Simulation summary

Formula & Symmetry & System & Method & ΔEf [eV] \\
\hline
Ir3PtNi4Si8 & Pm, no. 6 & neutral Ni(i), 32-atom simulation cell, with respect to the elemental phases & r2SCAN & 0.3 \\